Ba2CuTeO6 in C2/m, #12 | RPBE (remark: it relaxed far from the starting structure) | Cu spin moment 0.54 μB